Computed values

zinc-blende SiGe (F4̄3m, cubic), interstitial fluorine adjacent to phosphorus incorporated on the silicon sublattice (Fᵢ–P_Si), ordered alloy phase by DFT-HSE06 (remark: P_Si(+1) can rearrange into a lower defect; F_i can rearrange into a lower defect) → binding energy E_b for E_F = E_v + E_g/2 (energy cost of separating the pair) 0.33 eV, binding energy E_b for n-type limit, E_F = E_c (energy cost of separating the pair) 0.33 eV, binding energy E_b for neutral defects (energy cost of separating the pair) 1.42 eV
cubic Y₂O₃, yttrium vacancy adjacent to calcium incorporated on the yttrium sublattice (Vac_Y–Ca_Y) by DFT-HSE06 (remark: the host may rearrange around Ca_Y–v_Y(+1); the host may rearrange around v_Y(+2); a lower state of v_Y(+2) may be missing) → binding energy E_b for (Ca_Y-Vac_Y)⁺ from Ca_Y⁻ + Vac_Y²⁺ (energy cost of separating the pair) 0.73 eV
beta-Ga₂O₃ (C2/m, monoclinic), interstitial lithium adjacent to sulfur incorporated on the oxygen sublattice (Liᵢ–S_O) by PBE0 (remark: S_O–Li_i(+5) may not be converged; S_O(+4) may not be converged; the host may rearrange around S_O(+4)) → binding energy E_b for (S_O-Liᵢ)⁵⁺ from S_O⁴⁺ + Liᵢ⁺ (energy cost of separating the pair) -1.05 eV
wurtzite ZnO, indium incorporated on the zinc sublattice adjacent to silver incorporated on the zinc sublattice (In_Zn–Ag_Zn) by PBE0 → binding energy E_b for (Ag_Zn-In_Zn)⁺ from Ag_Zn⁰ + In_Zn⁺ (energy cost of separating the pair) 0.14 eV, binding energy E_b for (Ag_Zn-In_Zn)⁰ from Ag_Zn⁻ + In_Zn⁺ (energy cost of separating the pair) 0.51 eV
HfO2 (Pca21), Si on Hf's site next to interstitial H by DFT-r2SCAN → binding energy E_b for (Si_Hf-Hᵢ)⁺ from Si_Hf⁰ + Hᵢ⁺ (energy cost of separating the pair) 0.76 eV, binding energy E_b for (Si_Hf-Hᵢ)⁻ from Si_Hf⁰ + Hᵢ⁻ (energy cost of separating the pair) 1.56 eV
diamond (C), oxygen substitutional adjacent to a boron substitutional (O_C–B_C) by DFT-r2SCAN → binding energy E_b for (B_C-O_C)⁺ from B_C⁻ + O_C²⁺ (energy cost of separating the pair) 3.65 eV, binding energy E_b for (B_C-O_C)⁰ from B_C⁻ + O_C⁺ (energy cost of separating the pair) 2.77 eV, binding energy E_b for (B_C-O_C)⁻ from B_C⁻ + O_C⁰ (energy cost of separating the pair) 1.44 eV, binding energy E_b for (B_C-O_C)²⁻ from B_C⁻ + O_C⁻ (energy cost of separating the pair) 0.59 eV
A-La₂O₃, lanthanum vacancy adjacent to fluorine incorporated on the oxygen sublattice (Vac_La–F_O) by PBE0 (remark: F_O–v_La can rearrange into a lower defect) → binding energy E_b for (F_O-Vac_La)²⁻ from F_O⁺ + Vac_La³⁻ (energy cost of separating the pair) 0.64 eV, binding energy E_b for (F_O-Vac_La)⁴⁻ from F_O⁻ + Vac_La³⁻ (energy cost of separating the pair) 0.20 eV
4H-SiC (P63mc), vanadium (V, which isn't a vacancy) on Si's site next to a vacancy of Si by DFT-r2SCAN (remark: V_Si–v_Si(+1) can rearrange into a lower defect; V_Si–v_Si can rearrange into a lower defect; v_Si can rearrange into a lower defect) → binding energy E_b for (V_Si-Vac_Si)⁺ from V_Si⁺ + Vac_Si⁰ (energy cost of separating the pair) 0.03 eV
α-quartz SiO2 (P3221), Zr on Si's site next to interstitial Cu by DFT-r2SCAN → binding energy E_b for (Zr_Si-Cuᵢ)²⁺ from Zr_Si⁰ + Cuᵢ²⁺ (energy cost of separating the pair) 0.50 eV, binding energy E_b for (Zr_Si-Cuᵢ)⁺ from Zr_Si⁰ + Cuᵢ⁺ (energy cost of separating the pair) 0.36 eV
molybdenite (MoS₂) (P6₃/mmc, hexagonal), phosphorus incorporated on the sulfur sublattice adjacent to chlorine incorporated on the sulfur sublattice (P_S–Cl_S) by DFT-HSE06 → binding energy E_b for p-type limit, E_F = E_v (energy cost of separating the pair) 0.50 eV, binding energy E_b for E_F = E_v + E_g/2 (energy cost of separating the pair) 0.50 eV, binding energy E_b for n-type limit, E_F = E_c (energy cost of separating the pair) 0.01 eV, binding energy E_b for neutral defects (energy cost of separating the pair) 1.39 eV
c-In₂O₃, zinc incorporated on the indium sublattice adjacent to tin incorporated on the indium sublattice (Zn_In–Sn_In) by DFT-HSE06 (remark: the host may rearrange around Zn_In(+1)) → binding energy E_b for Fermi level at the host's own trapped hole's level (energy cost of separating the pair) -0.33 eV
beta-Si₃N₄ (P6₃/m, hexagonal), silicon-on-nitrogen antisite adjacent to hafnium incorporated on the silicon sublattice (Si_N–Hf_Si) by DFT-r2SCAN (remark: some electrons of Hf_Si–Si_N(-3) may be the host's own; some electrons of Hf_Si(-2) may be the host's own) → binding energy E_b for (Hf_Si-Si_N)³⁻ from Hf_Si²⁻ + Si_N⁻ (energy cost of separating the pair) -0.06 eV
alpha-Al₂O₃ (R3̄c, rhombohedral), carbon incorporated on the oxygen sublattice adjacent to carbon incorporated on the oxygen sublattice (C_O–C_O) by DFT-HSE06 (remark: C_O–C_O(+6) may not be converged; a level of C_O–C_O may be missing) → binding energy E_b for (C_O-C_O)⁶⁺ from C_O³⁺ + C_O³⁺ (energy cost of separating the pair) 0.20 eV
monoclinic ZrO₂ (P2₁/c, monoclinic), hafnium incorporated on the zirconium sublattice adjacent to gallium incorporated on the zirconium sublattice (Hf_Zr–Ga_Zr) by DFT-r2SCAN → binding energy E_b for (Ga_Zr-Hf_Zr)⁰ from Ga_Zr⁰ + Hf_Zr⁰ (energy cost of separating the pair) 0.01 eV, binding energy E_b for (Ga_Zr-Hf_Zr)⁻ from Ga_Zr⁻ + Hf_Zr⁰ (energy cost of separating the pair) 0.02 eV
h-BN (P63/mmc), C on B's site next to N on B's site by DFT-HSE06 → binding energy E_b for (C_B-N_B)²⁺ from C_B⁺ + N_B⁺ (energy cost of separating the pair) -1.57 eV, binding energy E_b for (C_B-N_B)⁺ from C_B⁺ + N_B⁰ (energy cost of separating the pair) -0.21 eV, binding energy E_b for (C_B-N_B)⁰ from C_B⁰ + N_B⁰ (energy cost of separating the pair) 0.60 eV
HfZrO₄ (Pc, monoclinic), tungsten incorporated on the hafnium sublattice adjacent to strontium incorporated on the hafnium sublattice (W_Hf–Sr_Hf), ordered alloy phase by DFT-HSE06 (remark: the host may rearrange around Sr_Hf–W_Hf(+2)) → binding energy E_b for (Sr_Hf-W_Hf)²⁺ from Sr_Hf⁰ + W_Hf²⁺ (energy cost of separating the pair) 0.47 eV